Simulation summary

* orthorhombic LaYCo2Si4 (space group Amm2): DFT (r2SCAN) ΔE_hull 32 meV/atom, cohesive energy 5.23 eV atom⁻¹, density of states at the Fermi level 0.45 per eV per atom, bare Sommerfeld coefficient 8.56 mJ/(mol K²), crystallographic density Dx 5.59 g/cm³
* monoclinic Ca3La2Au4 (space group P21/c): DFT (r2SCAN) ΔE_hull 16 meV/atom, cohesive energy 3.89 eV atom⁻¹, density of states at the Fermi level 0.71 per eV per atom, bare Sommerfeld coefficient 15.12 mJ/(mol K²), crystallographic density Dx 8.13 g/cm³, spin-orbit-corrected formation energy per atom -0.822 eV atom⁻¹
* orthorhombic UBC (space group Cmcm): DFT (r2SCAN) ΔE_hull 0.0 meV/atom, cohesive energy 6.95 eV atom⁻¹, density of states at the Fermi level 0.73 per eV per atom, bare Sommerfeld coefficient 5.16 mJ/(mol K²), crystallographic density Dx 11.88 g/cm³, spin-orbit-corrected formation energy per atom -0.575 eV atom⁻¹
* ScHfN2 (space group R-3m): DFT (r2SCAN) ΔE_hull 0.0 meV/atom, cohesive energy 7.10 eV atom⁻¹, density of states at the Fermi level 0.22 per eV per atom, bare Sommerfeld coefficient 2.08 mJ/(mol K²), crystallographic density Dx 9.10 g/cm³, spin-orbit-corrected formation energy per atom -2.108 eV atom⁻¹
* orthorhombic Pd7Cu2Ag3 (space group Fmmm): DFT (r2SCAN) ΔE_hull 42 meV/atom, cohesive energy 3.80 eV atom⁻¹, density of states at the Fermi level 0.51 per eV per atom, bare Sommerfeld coefficient 14.4 mJ/(mol K²), crystallographic density Dx 11.07 g/cm³
* monoclinic Sc2Ta (space group C2/m): DFT (r2SCAN) ΔE_hull 119 meV/atom, cohesive energy 5.22 eV atom⁻¹, density of states at the Fermi level 0.81 per eV per atom, bare Sommerfeld coefficient 5.73 mJ/(mol K²), crystallographic density Dx 6.89 g/cm³, spin-orbit-corrected formation energy per atom 0.114 eV atom⁻¹
* tetragonal LaScPd6 (space group P4/mmm): DFT (r2SCAN) ΔE_hull 9 meV/atom, cohesive energy 4.90 eV atom⁻¹, density of states at the Fermi level 0.29 per eV per atom, bare Sommerfeld coefficient 5.36 mJ/(mol K²), crystallographic density Dx 9.98 g/cm³
* Sc8GeAs5 (space group I-4): DFT (r2SCAN) ΔE_hull 52 meV/atom, cohesive energy 4.89 eV atom⁻¹, density of states at the Fermi level 0.62 per eV per atom, bare Sommerfeld coefficient 20.6 mJ/(mol K²), crystallographic density Dx 4.87 g/cm³
* trigonal Ba2Ag6In (space group P-3m1): DFT (r2SCAN) ΔE_hull 57 meV/atom, cohesive energy 2.84 eV atom⁻¹, density of states at the Fermi level 0.42 per eV per atom, bare Sommerfeld coefficient 9.00 mJ/(mol K²), crystallographic density Dx 7.66 g/cm³
* monoclinic La4BiSb2N2 (space group C2/m): r2SCAN+rVV10 ΔE_hull 89 meV/atom, cohesive energy 5.19 eV atom⁻¹, density of states at the Fermi level 0.18 per eV per atom, bare Sommerfeld coefficient 3.78 mJ/(mol K²), crystallographic density Dx 6.75 g/cm³, spin-orbit-corrected formation energy per atom -1.345 eV atom⁻¹
* CoRh5Al4 (space group P4/mmm): DFT (r2SCAN) ΔE_hull 17 meV/atom, cohesive energy 5.55 eV atom⁻¹, density of states at the Fermi level 0.37 per eV per atom, bare Sommerfeld coefficient 8.8 mJ/(mol K²), crystallographic density Dx 8.61 g/cm³
* trigonal BaInCr2O8 (space group P-3): r2SCAN+U ΔE_hull 86 meV/atom, density of states at the Fermi level 0.42 per eV per atom, bare Sommerfeld coefficient 11.8 mJ/(mol K²), crystallographic density Dx 4.38 g/cm³
* orthorhombic SrNiScSe3 (space group Cmcm): DFT (r2SCAN) ΔE_hull 65 meV/atom, cohesive energy 4.63 eV atom⁻¹, density of states at the Fermi level 0.25 per eV per atom, bare Sommerfeld coefficient 3.54 mJ/(mol K²), crystallographic density Dx 5.28 g/cm³
* orthorhombic V7Ru5 (space group Cmmm): DFT (r2SCAN) ΔE_hull 5 meV/atom, cohesive energy 5.70 eV atom⁻¹, density of states at the Fermi level 0.88 per eV per atom, bare Sommerfeld coefficient 25.0 mJ/(mol K²), crystallographic density Dx 8.97 g/cm³
* trigonal HfMnSb2 (space group P-3m1): DFT (r2SCAN) ΔE_hull 0.0 meV/atom, cohesive energy 4.11 eV atom⁻¹, density of states at the Fermi level 0.38 per eV per atom, bare Sommerfeld coefficient 3.56 mJ/(mol K²), crystallographic density Dx 8.45 g/cm³, spin-orbit-corrected formation energy per atom -0.444 eV atom⁻¹
* monoclinic Nb2PdSe2S4 (space group C2/m): r2SCAN+rVV10 ΔE_hull 0.0 meV/atom, cohesive energy 4.89 eV atom⁻¹, density of states at the Fermi level 0.16 per eV per atom, bare Sommerfeld coefficient 3.42 mJ/(mol K²), crystallographic density Dx 5.25 g/cm³